r2SCAN predicts that Zn2HfO4(100) surface (C2/m) (Zn-terminated, with O beneath, from the bulk band edges) has a VBM depth below vacuum of 6.34 eV. r2SCAN gives Pd3Zn2 (P4/mmm) a single-crystal elastic constant C11 of 237 GPa, a single-crystal elastic constant C12 of 107 GPa, a single-crystal elastic constant C13 of 150 GPa, a single-crystal elastic constant C33 of 187 GPa, a single-crystal elastic constant C44 of 88.9 GPa and a single-crystal elastic constant C66 of 60.2 GPa. r2SCAN+rVV10 shifted to the HSE06 gap gives Na2Zn3(SeO3)4·2H2O (C2/c) a refractive index in the long-wavelength limit of 1.75, an optical permittivity ε_opt of 3.05, a RI at 589 nm of 1.77, a birefringence Δn at long wavelengths of 0.093, a double refraction for 589 nm light of 0.098 and a νd of 40. r2SCAN gives Zr2RhPt (Amm2) a color coordinate L* of 78, a redness (a*) of 0.00, a b* value of 1 and a colour coordinate C* (CIELAB) of 2.